compound  space group  functional  remark  Pugh's ratio B/G  v$_l$ [km s⁻¹]  shear-wave speed c$_s$ [km s⁻¹]  average sound speed v$_{avg}$ [km s⁻¹]  Θ$_D$ [K]  theoretical minimum κ$_L$ [W m-1 K-1]
CuMgVO4  Cmcm  r²SCAN  -  2.42  6.78  3.50  3.92  525  1.6
La3CuAl3  C2/m  r²SCAN  metallic, and in good metals electrons carry most of the heat  1.89  3.84  2.14  2.38  243  0.53
Mn6Ni16As7  Fm-3m  r²SCAN  metallic, and in good metals electrons carry most of the heat  2.30  5.71  3.00  3.35  432  1.2
intermetallic Ca$_3$Ag$_4$Zn$_2$  C2/m, #12  r²SCAN  metallic, and in good metals electrons carry most of the heat  2.84  3.66  1.79  2.01  212  0.50
ScHfAs$_2$ (scandium hafnium arsenide)  I4$_1$/amd, #141  r²SCAN  metallic, and in good metals electrons carry most of the heat  1.59  5.18  3.03  3.36  369  0.85
Sr$_4$Nb$_2$O$_9$ (strontium niobium oxide)  P6$_3$/m, #176  r²SCAN  -  2.17  5.62  3.00  3.35  399  1.0
Pd5Cu4Au  P4/mmm  r²SCAN  metallic, and in good metals electrons carry most of the heat  3.78  4.44  1.96  2.22  275  0.81
Sc$_4$AuAlC$_2$ (scandium gold aluminum carbide)  P$\bar{6}$m2, #187  r²SCAN  metallic, and in good metals electrons carry most of the heat  1.96  5.70  3.14  3.50  404  1.0